First-principles data

Within PBEsol+SOC, Fe7Co5PtNi (space group P4mm) (at 20 GPa) is found to have a computed band gap of 0.0 eV.
Ga on Mg's site in CuMg2GaS4 (space group I-42m) was studied in r²SCAN with HSE06 band edges, where its no. of unpaired e⁻ (charge +1) equals 0.00, its no. of unpaired e⁻ (charge 0) equals 1 and its no. of unpaired e⁻ (charge -1) equals 0.00.
Electron transport in Ca2 In1 O6 Sb1 (space group P21/c) was studied in r²SCAN + SOC, where its thermopower at 900 K for a doping level of 1e+18 cm⁻³ equals -526 uV/K, its thermopower at 900 K for a doping level of 1e+19 cm⁻³ equals -330 uV/K and its thermopower at 900 K for a doping level of 1e+20 cm⁻³ equals -150 uV/K.
Within r²SCAN, Al5 Ba2 Ca3 Si5 (space group P-6m2) is found to have a small-sphere absorption in water over the 400–700 nm range of 13 μm²/μm³ and a small-sphere absorption in water over the 700–1350 nm range of 8.6 μm²/μm³.